DFT results

[r2SCAN meta-GGA] Zr₃Ir₂PtAl₃ [P6̄2m]: energy above hull (E_hull) = 9 meV atom⁻¹, cohesive energy (E_coh) = 6.37 eV/atom, D(E_F) = 0.41 per eV per atom, band value of the electronic specific heat coefficient = 8.82 mJ/(mol K²), mass density = 9.87 g/cm³, ΔH_f (incl. SOC) = -1.054 eV/atom
[r2SCAN meta-GGA] RhPt₂Zn₄ [I4/mmm]: energy above hull (E_hull) = 35 meV atom⁻¹, cohesive energy (E_coh) = 3.76 eV/atom, D(E_F) = 0.26 per eV per atom, band value of the electronic specific heat coefficient = 4.34 mJ/(mol K²), mass density = 11.76 g/cm³, ΔH_f (incl. SOC) = -0.496 eV/atom